Computed values

## ordered CeOBr<sub>0.5</sub>Cl<sub>0.5</sub> [P4mm, tetragonal]
r2SCAN+U results
electron eff. mass (ab plane): 1.5 mₑ
effective electron mass in the c direction: 3.9 mₑ

## LaPI [C2/m, monoclinic]
r2SCAN+rVV10 results
electron mass parallel to the b-axis: 0.91 mₑ
electron effective mass along a direction 16° from [10−1]: 1.3 mₑ
electron effective mass along a direction 6° from [101]: 3.6 mₑ

## Cs<sub>2</sub>(O<sub>2</sub>)Cl [C2/m, monoclinic]
r2SCAN+rVV10 results
electron mass parallel to the b-axis: 3.2 mₑ
effective mass m<sub>n</sub>* for electrons 12° away from the c axis: 7.3 mₑ
m<sub>e</sub>* at 12° from the (100) plane normal: 25 mₑ

## Rb2KMoO4 [C2]
r2SCAN+U results
electron mass parallel to the b-axis: 0.75 mₑ
electron effective mass m<sub>e</sub>* at 2° from a: 0.83 mₑ
electron effective mass at 2° from c*: 1.4 mₑ

## Rb<sub>6</sub>GeCl<sub>8</sub> [R-3, rhombohedral]
r2SCAN+rVV10 results
electron eff. mass (ab plane): 3.2 mₑ
effective electron mass in the c direction: 3.5 mₑ

## KTlSeO3 [P-3m1]
r2SCAN results
electron eff. mass (ab plane): 0.80 mₑ
effective electron mass in the c direction: 0.65 mₑ

## SrAl<sub>2</sub>(SeO<sub>3</sub>)<sub>4</sub> [P-1, triclinic]
r2SCAN results
m<sub>e</sub>* at 11° from the (100) plane normal: 1.5 mₑ
electron effective mass along a direction 10° from [111]: 2.7 mₑ
electron effective mass along a direction 32° from [01−1]: 18 mₑ

## CaFeTi2O6 [P42/nmc]
r2SCAN+U results
electron eff. mass (ab plane): 0.87 mₑ
effective electron mass in the c direction: 1.4 mₑ

## CsTlCO<sub>3</sub> [C2/m, monoclinic]
r2SCAN results
electron mass parallel to the b-axis: 0.55 mₑ
m<sub>e</sub>* at 14° from the (100) plane normal: 1.6 mₑ
effective mass m<sub>n</sub>* for electrons 14° away from the c axis: 6.4 mₑ

## K<sub>2</sub>FeSnCl<sub>6</sub> [P-1, triclinic]
r2SCAN+U+rVV10 results
electron effective mass along a direction 17° from [10−1]: 2.1 mₑ
electron effective mass along a direction 22° from [111]: 2.8 mₑ
electron effective mass along a direction 7° from [1−10]: 3.0 mₑ

## Ac<sub>2</sub>NbVO<sub>6</sub> [R-3, rhombohedral]
r2SCAN+U results
electron eff. mass (ab plane): 1.6 mₑ
effective electron mass in the c direction: 1.6 mₑ

## Bi2O3 [P-3m1]
r2SCAN results
electron eff. mass (ab plane): 0.35 mₑ
effective electron mass in the c direction: 0.25 mₑ

## BaSr2WO6 [P21/c]
r2SCAN results
electron effective mass m<sub>e</sub>* at 12° from a: 0.75 mₑ
electron mass parallel to the b-axis: 0.85 mₑ
electron effective mass at 12° from c*: 1.7 mₑ

## BaPuO<sub>4</sub> [Pbcm, orthorhombic]
r2SCAN results
electron mass parallel to the b-axis: 2.9 mₑ
effective electron mass in the c direction: 6.2 mₑ

## BiInO<sub>3</sub> [C2/c, monoclinic]
r2SCAN results
electron effective mass along a direction 9° from [10−1]: 0.55 mₑ
electron mass parallel to the b-axis: 0.86 mₑ
electron effective mass along a direction 8° from [101]: 1.6 mₑ

## K<sub>6</sub>Cd<sub>2</sub>O<sub>5</sub> [Cm, monoclinic]
r2SCAN results
electron effective mass along [10−1]: 0.47 mₑ
electron mass parallel to the b-axis: 0.50 mₑ
electron effective mass along [101]: 0.63 mₑ

## Be2GeSiN4 [I-4]
r2SCAN results
electron eff. mass (ab plane): 0.45 mₑ
effective electron mass in the c direction: 0.31 mₑ

## PdSnF<sub>6</sub> [R-3, rhombohedral]
r2SCAN results
electron eff. mass (ab plane): 7.2 mₑ
effective electron mass in the c direction: 34 mₑ

## Ca<sub>3</sub>AlN<sub>3</sub> [P6<sub>3</sub>/m, hexagonal]
r2SCAN results
electron eff. mass (ab plane): 0.25 mₑ
effective electron mass in the c direction: 0.37 mₑ

## AgC<sub>3</sub>N<sub>2</sub>H<sub>6</sub>S [P-1, triclinic]
r2SCAN+rVV10 results
m<sub>e</sub>* at 19° from the (100) plane normal: 0.67 mₑ
effective mass m<sub>n</sub>* for electrons 7° away from the c axis: 1.2 mₑ
electron effective mass at 22° from the normal to the ac plane: 3.7 mₑ

## TlSeS<sub>2</sub> [P1, triclinic]
r2SCAN+rVV10 results
electron effective mass along a direction 2° from [10−1]: 0.34 mₑ
electron effective mass along a direction 21° from [011]: 0.70 mₑ
electron effective mass along a direction 14° from [1−11]: 1.4 mₑ

## K<sub>2</sub>Ge<sub>3</sub>Te<sub>5</sub> [C2/m, monoclinic]
r2SCAN+rVV10 results
electron mass parallel to the b-axis: 0.17 mₑ
effective mass m<sub>n</sub>* for electrons 8° away from the c axis: 0.29 mₑ
m<sub>e</sub>* at 8° from the (100) plane normal: 1.5 mₑ

## Co<sub>2</sub>Mn<sub>3</sub>Ti(PO<sub>4</sub>)<sub>6</sub> [P1, triclinic]
r2SCAN+U results
electron effective mass along [110]: 0.81 mₑ
electron effective mass along [1−10]: 0.96 mₑ

## ZnTiN<sub>2</sub> [P3m1, trigonal]
r2SCAN results
electron eff. mass (ab plane): 1.9 mₑ
effective electron mass in the c direction: 2.1 mₑ